First-principles data

| Crystal | Symmetry | Functional | Shortest Ni nearest-neighbour distance [Å] | Maximum first-shell bond length around nickel [Å] |
|---|---|---|---|---|
| BaCaNi | P2₁/m, No. 11 | r²SCAN | 2.430 | 2.430 |